Calculated properties

compound, functional, remark, result
CuPd(110) deposited on Y2SiO5(001), r²SCAN+rVV10 with HSE06 band edges, -, electron barrier 3.82 eV
"ErSi on Si(001), with segregated Zn", r²SCAN with HSE06 band edges, this method failed its lab check; 4f levels left out, electron barrier 0.46 eV; hole barrier 0.65 eV
"film of YSi on Si(001), with Sn segregation", r²SCAN with HSE06 band edges, this method failed its lab check, electron barrier 0.32 eV; hole barrier 0.80 eV
Immm V3B4(001) on P63/m Si3N4(10-10), r²SCAN+rVV10 with HSE06 band edges, this method failed a lab check: a barrier's change between two metals on one substrate, electron barrier 3.25 eV; hole barrier 2.54 eV
ThP(100) [Fm-3m] contact to ZrO2(001) [P42/nmc], r²SCAN+rVV10 with HSE06 band edges, this method failed a lab check: a barrier's change between two metals on one substrate, electron barrier 0.83 eV; hole barrier 4.86 eV
In(101) [I4/mmm] contact to CeO2(111) [Fm-3m], r²SCAN+rVV10 with HSE06 band edges, this method failed a lab check: a barrier's change between two metals on one substrate, electron barrier 0.765 eV; hole barrier 2.71 eV
film of ZrOs2 on Si(110), r²SCAN with HSE06 band edges, this method failed its lab check, electron barrier 0.36 eV; hole barrier 0.75 eV
amorphous Ba0.8La0.2O1.1 on GaN, r²SCAN with hybrid band edges, a learned potential made the glass; this method failed a lab check: barrier for electrons, electron barrier 1.223 eV
P63/mmc TaS2(0001) on P4/ncc Sr3SiO5(101), r²SCAN+rVV10 with HSE06 band edges, this method failed a lab check: a barrier's change between two metals on one substrate, electron barrier 3.92 eV; hole barrier 1.70 eV
film of YGa on H-terminated diamond(111), r²SCAN with HSE06 band edges, this method failed its lab check, electron barrier 3.45 eV; hole barrier 1.85 eV
"Fm-3m Ac(110) on F-43m BAs(110), fit 3", r²SCAN+rVV10 with HSE06 band edges, this method failed a lab check: a barrier's change between two metals on one substrate, electron barrier 1.29 eV; hole barrier 0.465 eV
film of CoSn2 on AlN(10-10), r²SCAN with HSE06 band edges, this method failed its lab check, electron barrier 3.06 eV; hole barrier 2.54 eV
film of Ba on Cd2SeTe(110), r²SCAN with HSE06 band edges, this method failed a lab check: a barrier's change between two contacts on one III–V crystal; this method failed a lab check: a barrier's change between two nitrides or other such compounds on Si or Ge, electron barrier -0.169 eV; hole barrier 1.27 eV
film of PdCoO2 on GaN(000-1), r²SCAN with HSE06 band edges, this method failed its lab check, electron barrier -0.09 eV; hole barrier 3.24 eV
TaN(100) [Fm-3m] contact to ZrO2(001) [P42/nmc], r²SCAN+rVV10 with HSE06 band edges, this method failed a lab check: a barrier's change between two metals on one substrate, electron barrier 0.80 eV; hole barrier 4.89 eV
Cr(110) deposited on polar orthorhombic hafnia-structured HfO2(110), r²SCAN+rVV10 with HSE06 band edges, -, electron barrier 1.86 eV